Computed values

MACE-MPA-0 (machine-learned potential) gives AlCo2Ni (space group I-4m2, No. 119) a unit cell volume of 91.31 Å³ and a number of formula units Z of 2.

GGA-PBE predicts that CGeO8Si2 (space group P3, No. 143) has a volume of the conventional unit cell (Z = 1) of 168.9 Å³ and a volume per atom of 14.08 Å³.

r²SCAN predicts that MgPdGa (space group Pnma) has a conventional cell volume of 197.3 Å³, a number of atoms in the cell of 12 and a volume per atom of 16.44 Å³.

r²SCAN gives C3Hf2V2 (space group R3m, No. 160) a unit cell volume (hexagonal axes) of 250.5 Å³ and a number of atoms in the cell of 21.

GAM gives Ge3N8Si3 (space group P-6, No. 174) a conventional cell volume of 160.3 Å³, a number of formula units Z of 1 and a volume per atom of 11.45 Å³.

r²SCAN gives Ag3Ba6Ge5 (space group Cm, No. 8) a conventional cell volume of 862.1 Å³, a number of atoms in the cell of 28 and a volume per atom of 30.79 Å³.

HSE predicts that TaZr3C2N2 (space group Cmmm) has a cell volume V of 190.0 Å³, a number of atoms in the cell of 16 and a volume per atom of 11.88 Å³.

DFT-LDA gives Ru3Cu4Al3 (space group Pm) a volume of the conventional unit cell (10 atoms) of 124.2 Å³ and a volume per atom of 12.42 Å³.

PET-OMAD-S+D3(BJ) (machine-learned potential) gives As2Se3 (space group C2/m) a unit cell volume of 425.3 Å³, a number of formula units Z of 4 and a volume per atom of 21.26 Å³.

HSE predicts that HgS2Zr (space group R-3m, No. 166) has a volume of the conventional unit cell (hexagonal axes) of 333.5 Å³ and a number of formula units Z of 3.

r²SCAN gives Cs3Cu3O8Sb2 (space group R-3m, No. 166) a cell volume V (hexagonal axes) of 1020 Å³ and a number of atoms in the cell of 48.

MACE-MPA-0 (machine-learned potential) gives Hf3O8V (space group Pmmm, No. 47) a unit cell volume of 126.2 Å³, a number of atoms in the cell of 12 and a volume per atom of 10.52 Å³.

r²SCAN gives Cu2Zr2O5 (space group P-1) a conventional cell volume of 978.5 Å³ and a number of atoms in the cell of 72.

MACE-MPA-0 (machine-learned potential) predicts that AlNSc2Ti (space group P4/mmm, No. 123) has a unit cell volume of 80.94 Å³, a number of formula units Z of 1 and a volume per atom of 16.19 Å³.

DFT-LDA predicts that STaTe (space group P-6m2, No. 187) has a cell volume V (Z = 2) of 126.5 Å³.

MACE-MPA-0+D3(BJ) (machine-learned potential) gives Zr2SnS2Se4 (space group P3m1) a conventional cell volume (9 atoms) of 216.0 Å³ and a volume per atom of 24.00 Å³.

r²SCAN+U gives AlFeLa2O6 (space group R-3, No. 148) a cell volume V (hexagonal axes) of 347.1 Å³ and a number of formula units Z of 3.

r²SCAN gives FeRuSc2 (space group Fm-3m, No. 225) a cell volume (16 atoms) of 265.8 Å³.

GGA-PBEsol gives PtCoOSe (space group R3m) a unit cell volume (hexagonal axes, 12 atoms) of 161.6 Å³.

r²SCAN+D4 predicts that Zr(HPO3)2 (space group P-3m1) has a unit cell volume of 138.2 Å³ and a number of atoms in the cell of 11.

r²SCAN predicts that LaPTe (space group P21/m) has a cell volume V of 343.7 Å³ and a number of atoms in the cell of 12.

GGA-PBEsol predicts that filled skutterudite CaFe4Sb12 has a conventional cell volume (Z = 2) of 744.3 Å³.

r²SCAN+D3(BJ)-ATM gives GeO4Si (space group Cmmm, No. 65) a cell volume of 101.8 Å³, a number of formula units Z of 2 and a volume per atom of 8.485 Å³.

PET-MAD-S 1.6 (machine-learned potential) predicts that AuCuSr2 (space group P21/m, No. 11) has a cell volume (Z = 2) of 230.2 Å³ and a volume per atom of 28.77 Å³.

r²SCAN+SOC gives AlAs5Ga2In2 (space group R3m, No. 160) a conventional cell volume (hexagonal axes, 30 atoms) of 750.5 Å³.

GGA-PBEsol gives NaMnSi2O6 (space group C2/c) a unit cell volume (40 atoms) of 425.7 Å³ and a volume per atom of 10.64 Å³.

Stillinger-Weber (force field) predicts that Zn7S3Te2Se2 (space group Imm2) has a volume of the conventional unit cell (28 atoms) of 650.4 Å³.

SevenNet-0 (machine-learned potential) predicts that Be3CdSe2Te2 (space group C2) has a unit cell volume (Z = 2) of 363.1 Å³.

r²SCAN+rVV10 gives PbPtO2 (space group Imma) a conventional cell volume of 243.0 Å³, a number of atoms in the cell of 16 and a volume per atom of 15.19 Å³.

r²SCAN predicts that YbSnO3 (space group R-3) has a unit cell volume (hexagonal axes) of 410.4 Å³ and a number of formula units Z of 6.

AM05 gives GeN4Sc2Zn (space group I-4, No. 82) a unit cell volume (Z = 2) of 205.8 Å³.

revPBE gives MoS6W (space group P4/mmm, No. 123) a conventional cell volume of 208.3 Å³ and a number of atoms in the cell of 8.